First-principles data

CsKClI (R3m); PBE; cell volume V (hexagonal axes, 12 atoms) 541.6 Å³
As2O8SbTl (P-3); r2SCAN; cell volume V 188.6 Å³; number of formula units Z 1
In5N2PSb2 (Cm); SevenNet-l3i5 (machine-learned potential); cell volume V (Z = 2) 490.5 Å³
Mg3ZnZr4Bi4 (I4mm); r2SCAN; cell volume V 579.2 Å³; number of atoms in the cell 24; volume per atom 24.13 Å³
ordered Mg0.5Zn0.5O (P4/mmm); PBEsol; cell volume V 38.24 Å³; number of atoms in the cell 4
theta-CuGa2; r2SCAN; cell volume V 45.53 Å³; number of formula units Z 1
Bi2HfO6Pb (Pmm2); SevenNet-0 (machine-learned potential); cell volume V 177.6 Å³; number of formula units Z 1
Cd6SSe5 (P31m); SevenNet-0+D3(BJ) (machine-learned potential); cell volume V 337.9 Å³; number of formula units Z 1
ordered PbHf0.5Ti0.5O3 (P4/mmm); SevenNet-0+D3(BJ) (machine-learned potential); cell volume V (10 atoms) 132.6 Å³
Co3FeTi12 (C2/m); PET-OMat-S (machine-learned potential); cell volume V (32 atoms) 478.2 Å³
ClOSc (P4/nmm); PBE (remark: doubtful); cell volume V (Z = 2) 108.8 Å³; volume per atom 18.13 Å³
Hf2GaGe3 (R-3m); PET-OMAD-S (machine-learned potential); cell volume V (hexagonal axes) 315.5 Å³; number of formula units Z 3
Nb8TlC4 (C2/m); r2SCAN; cell volume V (Z = 2) 380.6 Å³; volume per atom 14.64 Å³
MgO4SnZn2 (P3m1); MACE-MPA-0 (machine-learned potential); cell volume V 110.2 Å³; number of atoms in the cell 8; volume per atom 13.77 Å³
NaMgSb (P4/nmm); optB88-vdW; cell volume V (Z = 2) 165.6 Å³
ordered Zn0.8Cd0.2S0.8Te0.2 (I4/m); r2SCAN; cell volume V 373.8 Å³; number of atoms in the cell 20
Ga8AsP3Sb4 (C2/m); r2SCAN; cell volume V 651.9 Å³; number of formula units Z 2
CuAu-I-type IrMn; r2SCAN; cell volume V (2 atoms) 27.10 Å³
SiGe (P3m1); PBE; cell volume V 265.0 Å³; number of atoms in the cell 12
CaGe (Cmcm); PBEsol; cell volume V (Z = 4) 191.9 Å³
PbTe2 (Pnnm); PBEsol; cell volume V (Z = 2) 226.0 Å³
Cr2O5Sr2 (Pbam); PBE+U; cell volume V (Z = 2) 240.3 Å³
MgTaRh2 (P4/mmm); r2SCAN (remark: doubtful: it relaxed to a cell whose proportions differ from the given one's by over 8%); cell volume V 62.45 Å³; number of atoms in the cell 4
Ti2HfCN2 (Imm2); PBEsol; cell volume V (12 atoms) 123.4 Å³
L12 LaPd3 (Pm-3m); HSE06; cell volume V 74.16 Å³; number of atoms in the cell 4
NiTiY (Pnma); r²SCAN+rVV10; cell volume V (12 atoms) 226.0 Å³; volume per atom 18.83 Å³
ScZrGe2As2 (P4mm); OFR2; cell volume V (Z = 1) 112.6 Å³
O3Rb2Ti (Cmcm); r2SCAN; cell volume V 418.6 Å³; number of formula units Z 4
AuGa6Ru5 (Immm); PBEsol; cell volume V 328.7 Å³; number of atoms in the cell 24
Ag2BeSnTe4 (I-42m); r²SCAN+rVV10; cell volume V (16 atoms) 478.2 Å³
Sr3ZrTi2O9 (P4/mmm); SevenNet-0 (machine-learned potential); cell volume V (Z = 1) 197.7 Å³
MoTe2 (Pa-3); PBE; cell volume V (12 atoms) 309.1 Å³